DFT results

Task: estimate the r2SCAN+rVV10 result for Cu8Mn (I4/mmm, No. 139) (remark: not the ground state).
Answer: net magnetic moment 4.34 μB per formula unit